Within r²SCAN+U, the (100) surface of Ba3Mo2O7 (I4/mmm) (ending in Ba3Mo2O7 over Ba3Mo2O7) is found to have a filled surface-state position with respect to the VB maximum of 0.31 eV and a tensile surface stress τ averaged over in-plane directions of 1.0 N/m. the (114) EuBi2O4Br surface (P4/mmm) (terminated by BiO2 over EuBr) was studied in DFT-r2SCAN, where its filled surface-state position with respect to the VB maximum equals 0.26 eV and its tensile surface stress τ averaged over in-plane directions equals -0.4 N/m. The (110) surface of AlVO4 (C2221) (ending in O over AlVO2) was studied in DFT-r2SCAN, where its filled surface-state position with respect to the VB maximum equals 0.48 eV and its tensile surface stress τ averaged over in-plane directions equals -0.1 N/m. the (010) Ca2SiO3(OH)2 surface (Pbca) (terminated by CaO2 over CaO) was studied in DFT-r2SCAN, where its filled surface-state position with respect to the VB maximum equals 0.53 eV, its depth of empty surface states below the conduction band minimum equals 0.62 eV and its tensile surface stress τ averaged over in-plane directions equals 0.1 N/m.